DFT results

CuHfSi2 (space group P4/nmm) by r2SCAN+rVV10 -> unit cell volume 119.6 Å³, number of formula units Z 2, volume per atom 14.95 Å³
Mo2TaB3O12 (space group I41/amd) by r2SCAN+U -> unit-cell volume (72 atoms) 637.9 Å³
MnY3O6 (space group P21/c) by r2SCAN+U -> volume of the conventional unit cell (20 atoms) 271.6 Å³
CuI2Br (space group P21/m) by DFT (LDA) -> volume of the conventional unit cell 225.8 Å³, number of formula units Z 2
AlIn2P2As (space group P3m1) by PET-MAD-S 1.6 (machine-learned potential) -> volume of the conventional unit cell (Z = 1) 148.6 Å³
Ir2HfY (space group Immm) by HSE12s -> volume of the conventional unit cell (Z = 2) 147.0 Å³, volume per atom 18.38 Å³
PbCa2Br6 (space group C2/m) by r2SCAN+D3(BJ) -> unit cell volume (Z = 2) 603.0 Å³
In4PtAgCa2 (space group Amm2) by DFT-PBEsol -> unit cell volume 362.9 Å³, number of atoms in the cell 16, volume per atom 22.68 Å³
Na2Mo2O7 (space group P-31m) by DFT-PBE -> conventional cell volume 214.5 Å³, number of formula units Z 1, volume per atom 19.50 Å³
VSbO5 (space group C2/c) by DFT-r2SCAN -> unit cell volume (Z = 4) 403.2 Å³, volume per atom 14.40 Å³
K3Na3Nb8O35P5 (space group R32) by DFT-r2SCAN -> cell volume (hexagonal axes) 2135 Å³, number of atoms in the cell 162
In4CdZnO8 (space group F-43m) by MACE-MPA-0 (machine-learned potential) -> volume of the unit cell 776.1 Å³, number of formula units Z 4